First-principles data

Calculations on Ga4Se3S (Cm) with rev-vdW-DF2 yield a volume of the unit cell (32 atoms) of 772.0 Å³ and a volume per atom of 24.13 Å³.
Calculations on rhabdophane-type neodymium phosphate with r2SCAN yield a volume of the unit cell of 279.9 Å³ and a number of atoms in the cell of 18.
Calculations on BaVMnP2 (No. 119) with MACE-MPA-0 (machine-learned potential) yield a volume of the unit cell of 199.4 Å³, a number of formula units Z of 2 and a volume per atom of 19.94 Å³.
With r2SCAN+SOC, we obtain for Ti2TaVGe2 (No. 71) a volume of the unit cell of 190.5 Å³ and a number of atoms in the cell of 12.
Calculations on LiYSe (No. 166) with r2SCAN yield a volume of the unit cell (hexagonal axes, 18 atoms) of 412.0 Å³.
With PBEsol, we obtain for LaPdIn2Si (No. 107) a volume of the unit cell (10 atoms) of 218.4 Å³.
Calculations on beta-yttrium disilicate with MACE-MPA-0+D3(BJ) (machine-learned potential) yield a volume of the unit cell (22 atoms) of 290.7 Å³.
With r2SCAN, we obtain for V2Pd3 (Immm) a volume of the unit cell (Z = 2) of 145.4 Å³.
Calculations on Tl2HCl (No. 127) with PET-OMAD-S (machine-learned potential) yield a volume of the unit cell (Z = 2) of 184.3 Å³.
With PBEsol, we obtain for TaRu3 (No. 221) a volume of the unit cell of 57.24 Å³ and a number of formula units Z of 1.
Calculations on Ti3Ni7Al5 (No. 160) with PBE yield a volume of the unit cell (hexagonal axes, Z = 3) of 599.4 Å³.
With PET-OMat-S (machine-learned potential), we obtain for Ti6RuTeSe (No. 190) a volume of the unit cell of 308.4 Å³ and a number of formula units Z of 2.